DFT results

With r2SCAN with HSE06's shift, we obtain for 67.5HfO2–22.7La2O3–9.8SiO2 glass (mol%) (remark: a learned potential made the glass) a calculated Tauc band gap of 5.525 eV and an index of refraction at 633 nm of 2.028.

With DFT-r2SCAN, we obtain for CeIrAlH2 (P6_3/mmc) a total magnetic moment per atom of 0.00 μ_B/atom.

With DFT (LDA), we obtain for neutral interstitial Cu in CuPS (Pnma) (24-atom supercell, elemental reference states) (remark: doubtful: it includes the strain energy of another functional's geometry) a formation energy E_f of 1.33 eV.

Calculations on NaMnSe2 (I-4m2) with DFT-HSE06 yield a C44 of -1.22 GPa and a maximum atom-resolved spin moment of 4.364 μB.